Calculated properties

When a vacant O site in gallium iodate (P6₃) (site 6c at 0.05 0.22 0.89, in equilibrium with the phases into which the crystal would decompose) is calculated with r²SCAN with HSE06 band edges (remark: further charges may be stable), the formation energy with Fermi level at valence band top (charge +2) is -2.26 eV, the formation energy with Fermi level at valence band top (charge +1) is -0.52 eV and the formation energy with Fermi level at valence band top (charge 0) is 1.17 eV.